First-principles data

At the MACE-MPA-0 (machine-learned potential) level, Na2AcBiSe4 in P2/m shows a unit cell volume (8 atoms) of 234.7 Å³.

At the GFN1-xTB (tight binding) level, Ag shows a unit cell volume (4 atoms) of 75.63 Å³.